At the SevenNet-0 (machine-learned potential) level, Ag2Co2Ca3SrN2 in Fmmm, orthorhombic shows a bulk modulus of 65 GPa.
According to DFT (PBEsol), RhSc5 in C2/m, monoclinic has a bulk modulus of 68 GPa.
At the DFT (r2SCAN) level, Al2GeS in I-42d shows a bulk modulus of 69 GPa.
According to DFT (r2SCAN), Y3La in Cmcm, orthorhombic has a bulk modulus of 35 GPa.